DFT results

In₅CoCe (space group #123) by r2SCANh => conventional cell volume (Z = 1) 163.9 Å³
Y₂STeH₂ (space group #164) by r²SCAN => conventional cell volume (Z = 1) 103.7 Å³
α-RbN₃ by r²SCAN => conventional cell volume 298.2 Å³, number of formula units Z 4, volume per atom 18.64 Å³
Pd₂CoSi₆ (space group #139) by PET-OMat-S (machine-learned potential) => conventional cell volume 269.4 Å³, number of formula units Z 2
AuPtSe₂ (space group #10) by MACE-MPA-0 (machine-learned potential) => conventional cell volume (8 atoms) 186.7 Å³
Fe₂CaSi₂ (space group #139) by DFT-LDA (remark: doubtful) => conventional cell volume (10 atoms) 144.2 Å³, volume per atom 14.42 Å³
Pt₂RhSc (space group #123) by r²SCAN => conventional cell volume (4 atoms) 61.56 Å³, volume per atom 15.39 Å³
Ca₄LiP₃N₆ (space group #229) by SevenNet-0 (machine-learned potential) => conventional cell volume (Z = 2) 393.3 Å³, volume per atom 14.05 Å³
Hf₃CaBa₂O₉ (space group #164) by SevenNet-0 (machine-learned potential) => conventional cell volume 217.5 Å³, number of formula units Z 1, volume per atom 14.50 Å³
Cu₂NiPt (space group #8) by PET-OMat-S (machine-learned potential) => conventional cell volume 101.1 Å³, number of atoms in the cell 8, volume per atom 12.64 Å³
Li₈Sb₂S (space group #71) by r²SCAN => conventional cell volume (22 atoms) 389.0 Å³
PdMg₃Sc₃Ge₂ (space group #189) by r²SCAN => conventional cell volume 172.9 Å³, number of formula units Z 1, volume per atom 19.21 Å³